Calculations on zircon-type holmium vanadate with r²SCAN+rVV10 yield a conventional cell volume of 311.3 Å³, a number of atoms in the cell of 24 and a volume per atom of 12.97 Å³.
Calculations on GaNi3 (space group I4/mmm) with PET-OMat-S (machine-learned potential) yield a volume of the unit cell (Z = 2) of 91.29 Å³ and a volume per atom of 11.41 Å³.
With r2SCAN, we obtain for InPt2Ti2 (space group P4_2/mnm) a unit cell volume (Z = 4) of 342.0 Å³.
Calculations on C2N2SnTe2 (space group P-1) with r²SCAN+rVV10 yield a unit cell volume of 336.3 Å³, a number of formula units Z of 2 and a volume per atom of 24.02 Å³.
Calculations on Lu3S4Zr (space group Pm-3m) with PET-OMAD-S (machine-learned potential) yield a unit cell volume of 147.9 Å³ and a number of formula units Z of 1.
With BEEF-vdW, we obtain for beta-oxygen a volume of the conventional unit cell (hexagonal axes) of 111.3 Å³ and a number of atoms in the cell of 6.
With r2SCAN, we obtain for In3Ru (space group P4_2/mnm) a unit cell volume (Z = 4) of 359.9 Å³ and a volume per atom of 22.49 Å³.
Calculations on As3Ga2In8PSb6 (space group Pm) with PET-MAD-S 1.6 (machine-learned potential) yield a unit-cell volume of 615.6 Å³, a number of formula units Z of 1 and a volume per atom of 30.78 Å³.
With r²SCAN+rVV10, we obtain for BiLuO4 (space group Cmmm) a cell volume V (12 atoms) of 165.1 Å³.
Calculations on F5Fr2Sc (space group P4/mmm) with r2SCAN yield a cell volume of 194.2 Å³ and a number of formula units Z of 1.
With r²SCAN+SOC, we obtain for B2LaRu3 (space group P6/mmm) a conventional cell volume (Z = 1) of 81.43 Å³.
With PBEsol, we obtain for CuFNSc (space group P3m1) a volume of the conventional unit cell (Z = 1) of 57.81 Å³.
With r2SCAN, we obtain for Ge5Si3C2 (space group R3m) a conventional cell volume (hexagonal axes) of 523.7 Å³ and a number of atoms in the cell of 30.
Calculations on BaCaO6Sn2 (space group Amm2) with rigid-ion Morse (force field) yield a conventional cell volume of 269.3 Å³ and a number of atoms in the cell of 20.
Calculations on Cu2GeNiS4 (space group Fmm2) with MACE-MPA-0 (machine-learned potential) yield a cell volume of 576.8 Å³ and a number of formula units Z of 4.
Calculations on Al3Ti2W (space group P2/m) with HISS yield a unit-cell volume of 93.11 Å³, a number of formula units Z of 1 and a volume per atom of 15.52 Å³.